{"compound": "NiRhAs", "space_group": "P4/nmm, tetragonal", "method": "HSE06+SOC", "undoped Seebeck coefficient α at 300 K (scattering rate ∝ DOS) [μV/K]": -4, "undoped Seebeck coefficient α at 600 K (scattering rate ∝ DOS) [μV/K]": -6, "undoped Seebeck coefficient α at 900 K (scattering rate ∝ DOS) [μV/K]": -9}